MnP-type CoAs / r2SCAN with spin-orbit coupling in second variation / r2SCAN m_orb at the site with the largest local moment 0.010 μB